Calculated properties

We ran LDA on CGePb₂ (P6₃mc) and found that its unit cell volume (8 atoms) is 195.1 Å³.
We ran PBEsol on Pt₃S₂Se₄ (C2/m) and found that its unit cell volume is 343.6 Å³ and its number of atoms in the cell is 18.
When CsIO₃ (R3m) is calculated with r2SCAN, the unit-cell volume (hexagonal axes, 15 atoms) is 307.1 Å³.
When AlInLaY (F4̄3m) is calculated with HSE06, the unit-cell volume is 433.6 Å³, the number of formula units Z is 4 and the volume per atom is 27.10 Å³.